First-principles data

| formula | space group | system | functional | result |
|---|---|---|---|---|
| AlAs2Ga3InSb3 | Cm | at 1.5 GPa | PET-MAD-S 1.6 (machine-learned potential) | lowest zone-center optical phonon frequency (negative if imaginary) 41.61 1/cm |
| LuWO4 | P2/c | - | r2SCAN+U and HSE06 | high-frequency dielectric constant ε∞ 4.60; ε_ionic 13.3; optical refractive index 2.15; double refraction 0.089; reflectivity below the band gap 0.133; electronic polarizability 9.21 Å³ per formula unit |
| C10H10O2S2 | P21 | - | r2SCAN + spin-orbit coupling | valence-band spin splitting Δv 0.00 meV; magnitude of the conduction-band spin splitting 1 meV |
| AgCs3F5 | P4/mbm | - | r2SCAN | E above hull 41 meV atom⁻¹; cohesive energy of the solid 3.44 eV/atom; density ρ 4.75 g cm⁻³ |
| Y2O2Se (yttrium oxyselenide) | I4/mmm | - | r2SCAN | zz component of the Y electric-field-gradient tensor in its principal axis system 6.98 ×10²¹ V/m²; ηQ(Y) 0.00; zz component of the O electric-field-gradient tensor in its principal axis system 1.30 ×10²¹ V/m²; ηQ(O) 0.00; magnitude of the O quadrupole coupling constant 0.803 MHz; highest-frequency O NQR line 0.241 MHz |
| Gd2FeC2 | C2/m | - | r2SCAN | shortest Fe–C bond length 1.87 angstrom; shortest Gd–C bond length 2.40 angstrom |
| wurtzite GaN | P63mc | O on N's site next to P on N's site | HSE06 | E_bind (Fermi energy at the valence band edge, positive if bound) -0.11 eV; E_bind (Fermi energy at mid-gap, positive if bound) 0.06 eV; E_bind (Fermi energy at the conduction band edge, positive if bound) 0.06 eV; E_bind (neutral defects, positive if bound) 0.06 eV |
| Cd5OTe4 | I-4m2 | - | LDA | heat of formation -0.44 eV/atom |